DFT results

cadmium beryllium oxide (Cd2BeO3) [Cmc21] by r²SCAN, harmonic, at constant volume => isochoric heat capacity at 298 K from r2SCAN harmonic lattice dynamics 112.8 J/(mol K)
ordered Mg0.4Cd0.2Zn0.4Te [I-4m2] by r²SCAN+rVV10, harmonic, at constant volume => isochoric heat capacity at 298 K from r2SCAN harmonic lattice dynamics 47.6 J/(mol K)
α-BeO by r²SCAN, harmonic, at constant volume => isochoric heat capacity at 298 K from r2SCAN harmonic lattice dynamics 25.0 J/(mol K) [observed: heat capacity = 25.4 J/(mol K) (298.15 K)]
langasite-type Sr3Ga3TaSi2O14 by r²SCAN, harmonic, at constant volume => isochoric heat capacity at 298 K from r2SCAN harmonic lattice dynamics 416 J/(mol K)
Ti2Al4C5 [R-3m] by r²SCAN, harmonic, at constant volume => isochoric heat capacity at 298 K from r2SCAN harmonic lattice dynamics 185 J/(mol K)
NbPd2Pt [I4/mmm] by r²SCAN, harmonic, at constant volume => isochoric heat capacity at 298 K from r2SCAN harmonic lattice dynamics 95.6 J/(mol K)
intermetallic Sc2Au3Al5 [Cmc21], element: Al by r²SCAN, harmonic, at constant volume => isochoric heat capacity at 298 K from r2SCAN harmonic lattice dynamics 229 J/(mol K)
CsPt2Sn [P63/mmc] by r²SCAN, harmonic, at constant volume => isochoric heat capacity at 298 K from r2SCAN harmonic lattice dynamics 97.6 J/(mol K)
Hf12Ti8Be2Ga5Sb9 [P-62m], element: Sb by r²SCAN+rVV10, harmonic, at constant volume => isochoric heat capacity at 298 K from r2SCAN harmonic lattice dynamics 832 J/(mol K)
intermetallic Li5Al4 [P-3m1] by r²SCAN, harmonic, at constant volume => isochoric heat capacity at 298 K from r2SCAN harmonic lattice dynamics 192.6 J/(mol K)
magnesium beryllium selenide (Mg31BeSe32) [P-43m], element: Be by r²SCAN, harmonic, at constant volume => isochoric heat capacity at 298 K from r2SCAN harmonic lattice dynamics 1459 J/(mol K)
barium selenide (BaSe3) [P-421m] by r²SCAN+rVV10, harmonic, at constant volume => isochoric heat capacity at 298 K from r2SCAN harmonic lattice dynamics 96.4 J/(mol K)